InAu2Ca3 (P4/mmm) | r2SCAN | energy above hull 32 meV/atom | cohesive energy 3.31 eV/atom | states at Fermi level 0.53 per eV per atom | unenhanced Sommerfeld coefficient 7.56 mJ/(mol K²) | density 6.95 g/cm³ | formation energy with spin-orbit coupling -0.735 eV/atom
MoSmO4F (P21/c) | r2SCAN | isochoric heat capacity (50 K) 28.0 J/(mol K) | isochoric heat capacity (100 K) 67.2 J/(mol K) | isochoric heat capacity (200 K) 112.0 J/(mol K) | isochoric heat capacity (298 K) 134.4 J/(mol K) | isochoric heat capacity (600 K) 160.3 J/(mol K) | isochoric heat capacity (1000 K) 168.7 J/(mol K)
Hf4Fe4Si7 (I4/mmm) | r2SCAN | energy above hull 0.0 meV/atom | cohesive energy 5.76 eV/atom | states at Fermi level 0.35 per eV per atom | unenhanced Sommerfeld coefficient 12.3 mJ/(mol K²) | density 8.98 g/cm³ | formation energy with spin-orbit coupling -0.637 eV/atom
Rh9YSr2 (R-3m) | r2SCAN | energy above hull 41 meV/atom | cohesive energy 5.02 eV/atom | states at Fermi level 0.83 per eV per atom | unenhanced Sommerfeld coefficient 23.4 mJ/(mol K²) | density 9.22 g/cm³
AlSiP (R3m) | r2SCAN | vibrational entropy (50 K) 2.7 J/(mol K) | vibrational entropy (100 K) 12.6 J/(mol K) | vibrational entropy (200 K) 37.8 J/(mol K) | vibrational entropy (298 K) 59.7 J/(mol K) | vibrational entropy (600 K) 106.5 J/(mol K) | vibrational entropy (1000 K) 143.4 J/(mol K)
Ni5Sr2Ge4 (C2/m) | r2SCAN | energy above hull 6 meV/atom | cohesive energy 4.33 eV/atom | states at Fermi level 0.50 per eV per atom | unenhanced Sommerfeld coefficient 12.9 mJ/(mol K²) | density 6.51 g/cm³
Ni3CoY2Si4 (P-4m2) | r2SCAN | energy above hull 7 meV/atom | cohesive energy 5.40 eV/atom | states at Fermi level 0.43 per eV per atom | unenhanced Sommerfeld coefficient 10.2 mJ/(mol K²) | density 5.96 g/cm³
Co3RuW2 (R-3m) | PBEsol+DMFT | electronic heat capacity coefficient γ 32.820 mJ/(mol K²)
Sr3RuC4 (C2/m) | r2SCAN | energy above hull 47 meV/atom | cohesive energy 5.36 eV/atom | states at Fermi level 0.12 per eV per atom | unenhanced Sommerfeld coefficient 2.32 mJ/(mol K²) | density 4.59 g/cm³
Ga2SrSb2 (R-3m) | r2SCAN+rVV10 | energy above hull 12 meV/atom | cohesive energy 3.30 eV/atom | states at Fermi level 0.017 per eV per atom | unenhanced Sommerfeld coefficient 0.20 mJ/(mol K²) | density 5.37 g/cm³ | formation energy with spin-orbit coupling -0.583 eV/atom
Pd4CaSb2 (P42/mnm) | r2SCAN | energy above hull 27 meV/atom | cohesive energy 4.03 eV/atom | states at Fermi level 0.50 per eV per atom | unenhanced Sommerfeld coefficient 8.33 mJ/(mol K²) | density 8.61 g/cm³ | formation energy with spin-orbit coupling -0.657 eV/atom
Mn3CdBr8 (R-3m) | r2SCAN+U+rVV10 | isochoric heat capacity (50 K) 138 J/(mol K) | isochoric heat capacity (100 K) 234 J/(mol K) | isochoric heat capacity (200 K) 280 J/(mol K) | isochoric heat capacity (298 K) 290 J/(mol K) | isochoric heat capacity (600 K) 298 J/(mol K) | isochoric heat capacity (1000 K) 299 J/(mol K)